DFT results

Mg₂(BO₃)F (Pnma), conduction electrons by HSE06+SOC => highest power factor over relaxation time (300 K) 2.9 ×10¹⁰ W/(m K² s), highest power factor over relaxation time (600 K) 8.1 ×10¹⁰ W/(m K² s), highest power factor over relaxation time (900 K) 15 ×10¹⁰ W/(m K² s)